{"formula": "GaAl2C", "sg": "P63/mmc", "xc": "r²SCAN", "net moment per formula unit [μB]": 0.00}
{"formula": "TlCuO", "sg": "#119", "xc": "r²SCAN", "net moment per formula unit [μB]": 0.00}
{"formula": "Mn3O4", "sg": "#216", "xc": "DFT-LDA", "remark": "another spin order may be lower", "net moment per formula unit [μB]": 7.67}
{"formula": "β-HgS", "xc": "r2SCAN+rVV10", "net moment per formula unit [μB]": 0.00}